With r²SCAN+rVV10 with HSE06 band edges, we obtain for the Ba4As2O(001)/4H SiC(11-20) heterojunction a band offset VBM(Ba4As2O) − VBM(SiC) of 0.904 eV and a band offset CBM(Ba4As2O) − CBM(SiC) of -1.10 eV. Calculations on the potassium palladium hydride K2PdH6 (space group Fm-3m) with DFT (r2SCAN) yield a volume of 14.9 Å3/atom. With DFT (r2SCAN), we obtain for DyFe3Co2 intermetallic (space group P6/mmm) (remark: 4f moments left out) a total magnetic moment per atom of 1.80 μB/atom. With hybrid DFT (HSE06), we obtain for the barium bismuth scandium oxide Ba3BiSc2O9 (space group P-3m1) a calculated band gap in one spin channel of 4.18 eV. With r²SCAN+U, we obtain for the barium chromium zirconium oxide Ba3CrZr2O9 (space group C2/m) a C11 of 298 GPa, a C12 of 97.1 GPa, a C13 of 94.6 GPa, a C22 of 310 GPa, a C23 of 99.7 GPa and a C33 of 300 GPa. Calculations on the magnesium indium nitride Mg6In2N (space group Fm-3m) with PET-OMat-S (machine-learned potential) yield a bulk elastic modulus of 49 GPa. With r²SCAN+U, we obtain for the magnesium indium vanadium oxide MgIn2VO6 (space group P1) a Pugh's ductility index (B/G) of 2.10, a longitudinal sound velocity of 6.61 km s⁻¹, a transverse speed of sound of 3.57 km s⁻¹, a vm of 3.98 km s⁻¹, a Debye temp. of 529 K and a κ_min of 1.5 W/(m K). Calculations on Y2Zn2GeSi (space group Pmmn) with DFT (r2SCAN) yield a volume-specific absorption cross-section σ_abs/V of a small sphere in H₂O (400–700 nm) of 14 μm²/μm³ and a volume-specific absorption cross-section σ_abs/V of a small sphere in H₂O (700–1350 nm) of 6.7 μm²/μm³. With DFT (r2SCAN), we obtain for Sr2Ni12P7 (space group P-6) a DOS at EF of 0.70 per eV per atom. Calculations on the calcium lanthanum iron oxide Ca2LaFe3O8 (space group Pmc2_1) with r²SCAN+U yield a Pugh's ductility index (B/G) of 2.22, a longitudinal sound velocity of 6.95 km s⁻¹, a transverse speed of sound of 3.69 km s⁻¹, a vm of 4.12 km s⁻¹, a Debye temp. of 531 K and a κ_min of 1.5 W/(m K). Calculations on Au2Ga2Al intermetallic (space group P6_3/mmc) with DFT (r2SCAN) yield an avg. Im ε_inter for λ from 800 to 2500 nm of 25. Calculations on the mercury cadmium telluride HgCd4Te5 (space group R3m) with r²SCAN+rVV10 yield a closest Cd–Te contact distance of 2.82 angstrom and a closest Hg–Te contact distance of 2.83 angstrom.